DFT results

S2 Si1 Te3 Y6 in C2/m by r²SCAN+rVV10 => stiffness coefficient c11 135 GPa, stiffness coefficient c12 36.5 GPa, stiffness coefficient c13 53.3 GPa, stiffness coefficient c22 135 GPa, stiffness coefficient c23 53.1 GPa, stiffness coefficient c33 127 GPa